DFT results

Task: estimate the r²SCAN+rVV10 result for the V2C (110) (ζ-Fe2N structure)/Nb (110) interface.
Answer: work of separation 4.62 J m-2, min(W_sep, 2γ_metal) 4.62 J m-2, contact angle 30.2 degrees and equilibrium interfacial distance d0 1.59 Å

Task: estimate the r2SCAN result for Ag7Se (Fm-3m).
Answer: mean atomic volume 17.9 Å³/atom

Q: What does r²SCAN+U give for Ag3FeF7 (Cm)?
A: The dNN(Fe–F) is 1.91 Å and the dNN(Ag–F) is 2.11 Å.

Q: What does r2SCAN give for Rb3NaBe2H8 (P-3m1)?
A: The rigidity modulus is 14.2 GPa, the Young's modulus is 34.8 GPa, the transverse contraction ratio is 0.22, the ρ is 2.39 g/cc, the bulk modulus (K) is 21.0 GPa and the universal anisotropy index (5G_V/GR + KV/KR − 6) is 0.36.

Task: estimate the HSE06 result for RbIO2Cl2 (Cmcm).
Answer: computed Eg^dir 4.51 eV, computed band gap including spin-orbit coupling 4.46 eV and computed min. direct gap (incl. SOC) 4.46 eV

Q: What does rev-vdW-DF2 give for Pb2BiNbO6 (R3)?
A: The computed bandgap is 2.22 eV.

Task: estimate the r2SCAN result for YTi2Pt2 (I4/mmm).
Answer: Vzz at the Y nucleus 3.97 ×10²¹ V/m², ηQ(Y) 0.00, Vzz at the Ti nucleus 1.69 ×10²¹ V/m², ηQ(Ti) 0.00, magnitude of CQ(Ti) 10.1 MHz and position of the highest-frequency peak in the titanium NQR spectrum 2.17 MHz

Q: What does G₀W₀@r²SCAN, with spin-orbit coupling where it matters, averaged at 300 K, over all directions give for MgAl2S4 (Fd-3m)?
A: The G₀W₀ mean hole effective mass mh* is 0.96 m_e.

Task: estimate the r²SCAN+rVV10 result for C36H20F8N4O8 (P-1).
Answer: energy above the ground-state hull 308 meV atom⁻¹, energy of cohesion 5.32 eV atom⁻¹ and ρ 1.77 g/cc

Task: estimate the r2SCAN result for Ag3NpSe4 (C2/m).
Answer: net magnetization 0.35 Bohr magnetons per atom

Task: estimate the HSE06 result for CdZnO2 (R-3m).
Answer: mean atomic volume 11.3 Å³/atom

Q: What does r²SCAN+U+rVV10 give for CsMgTiBr6 (C2)?
A: The energy above the ground-state hull is 51 meV atom⁻¹ and the ρ is 3.52 g/cc.

Q: What does r²SCAN+rVV10 give for Tl2UNpS6 (P21/c)?
A: The Vzz at the Tl nucleus is -4.63 ×10²¹ V/m² and the ηQ(Tl) is 0.82.

Q: What does PBEsol give for a neutral Zn vacancy (site 1 of 2) in Zn3GaAl12 (P4/mmm) (32-atom cell, from the pure elements)?
A: The defect formation energy is 0.65 eV.

Task: estimate the r²SCAN+rVV10 result for Fr2BiCuBr6 (Fm-3m).
Answer: position of the highest-frequency peak in the bromine NQR spectrum 111 MHz

Q: What does r2SCAN give for olivine-type NaHoGeO4 (calculated at 300 K)?
A: The lattice thermal conductivity κL in the a direction is 3.8 W/m·K, the lattice thermal conductivity along the b axis is 5.9 W/m·K and the c-axis lattice thermal conductivity is 4.4 W/m·K.